{"formula": "LuCuS2", "sg": "P3m1", "xc": "DFT (r2SCAN)", "bulk/shear modulus ratio": 2.12, "P-wave velocity VP [km s⁻¹]": 4.60, "sound velocity vT (shear mode) [km s⁻¹]": 2.47, "average acoustic velocity [km s⁻¹]": 2.76, "Debye temperature [K]": 306, "κph,min [W/(m·K)]": 0.74}
{"formula": "SrCaAgIn", "sg": "F-43m", "xc": "DFT (r2SCAN)", "remark": "metallic, and in good metals electrons carry most of the heat", "bulk/shear modulus ratio": 2.36, "P-wave velocity VP [km s⁻¹]": 3.32, "sound velocity vT (shear mode) [km s⁻¹]": 1.73, "average acoustic velocity [km s⁻¹]": 1.93, "Debye temperature [K]": 187, "κph,min [W/(m·K)]": 0.40}
{"formula": "Mg4Nb2O9", "sg": "P-3c1", "xc": "DFT (r2SCAN)", "bulk/shear modulus ratio": 1.99, "P-wave velocity VP [km s⁻¹]": 7.80, "sound velocity vT (shear mode) [km s⁻¹]": 4.28, "average acoustic velocity [km s⁻¹]": 4.77, "Debye temperature [K]": 643, "κph,min [W/(m·K)]": 1.9}
{"formula": "Ta4NbS8", "sg": "P6_3/mmc", "xc": "DFT (r2SCAN)", "remark": "metallic, and in good metals electrons carry most of the heat", "bulk/shear modulus ratio": 1.41, "P-wave velocity VP [km s⁻¹]": 5.05, "sound velocity vT (shear mode) [km s⁻¹]": 3.05, "average acoustic velocity [km s⁻¹]": 3.37, "Debye temperature [K]": 378, "κph,min [W/(m·K)]": 0.88}
{"formula": "Li4CaB10O16(OH)4", "sg": "Pnc2", "xc": "DFT (r2SCAN)", "bulk/shear modulus ratio": 1.59, "P-wave velocity VP [km s⁻¹]": 7.12, "sound velocity vT (shear mode) [km s⁻¹]": 4.16, "average acoustic velocity [km s⁻¹]": 4.62, "Debye temperature [K]": 668, "κph,min [W/(m·K)]": 2.0}
{"formula": "SmNiIn", "sg": "P-62m", "xc": "DFT (r2SCAN)", "remark": "metallic, and in good metals electrons carry most of the heat", "bulk/shear modulus ratio": 2.98, "P-wave velocity VP [km s⁻¹]": 3.85, "sound velocity vT (shear mode) [km s⁻¹]": 1.85, "average acoustic velocity [km s⁻¹]": 2.08, "Debye temperature [K]": 225, "κph,min [W/(m·K)]": 0.56}
{"formula": "ScFe4In", "sg": "F-43m", "xc": "DFT (r2SCAN)", "remark": "metallic, and in good metals electrons carry most of the heat", "bulk/shear modulus ratio": 1.65, "P-wave velocity VP [km s⁻¹]": 5.23, "sound velocity vT (shear mode) [km s⁻¹]": 3.03, "average acoustic velocity [km s⁻¹]": 3.36, "Debye temperature [K]": 407, "κph,min [W/(m·K)]": 1.0}
{"formula": "Ti2Rh2In3", "sg": "R-3m", "xc": "DFT (r2SCAN)", "remark": "metallic, and in good metals electrons carry most of the heat", "bulk/shear modulus ratio": 2.91, "P-wave velocity VP [km s⁻¹]": 4.59, "sound velocity vT (shear mode) [km s⁻¹]": 2.23, "average acoustic velocity [km s⁻¹]": 2.50, "Debye temperature [K]": 283, "κph,min [W/(m·K)]": 0.73}